Simulation summary

[a thermal average over PBEsol's bands (fitted to HSE06's)] CuGa3P2Se2 in Fmm2, carriers: electrons: electron conductivity effective mass (HSE06) = 0.207 m_0